First-principles data

compound & symmetry & case & theory & remark & result \\
\hline
BaI2·2H2O & C2/c & - & r²SCAN & - & vib. free energy (50 K) 153 meV atom⁻¹; vib. free energy (100 K) 149 meV atom⁻¹; vib. free energy (200 K) 132 meV atom⁻¹; vib. free energy (298 K) 107 meV atom⁻¹; vib. free energy (600 K) 2 meV atom⁻¹; vib. free energy (1000 K) -185 meV atom⁻¹ \\
BaSrIr$_2$ & Amm2 & - & r²SCAN & - & elastic constant C$_{44}$ 24.3 GPa; elastic constant C$_{55}$ 13.7 GPa; elastic constant C$_{66}$ 15.5 GPa \\
Ga8As7P & F-43m & As on Ga's site, site 16e at 0.13 0.13 0.13, in the growth that favours it most & r2SCAN with HSE06 band edges & further charges may be stable & defect formation energy E^f for a mid-gap Fermi level 1.48 eV \\
TaMoCo$_{10}$ & R$\bar{3}$ & - & EAM (force field) & - & average volume per atom 12 Å3/atom \\